Calculated properties

Within HSE, Ag$_4$NiAu intermetallic (P4/mmm) is found to have a bulk modulus of 109 GPa.
Within r2SCAN+rVV10 shifted to the HSE06 gap, TlVCl6 (R-3) is found to have a RI at 589 nm (polarization ⊥ c) of 3.08 and a RI at 589 nm (along c) of 3.46.